DFT results

Ca4MnTiO8 (P-1) by r2SCAN+U → unit cell volume 167.3 Å³, number of formula units Z 1, volume per atom 11.95 Å³
GdSc2Be3Si3 (P-6m2) by r2SCAN meta-GGA → unit cell volume 144.4 Å³, number of atoms in the cell 9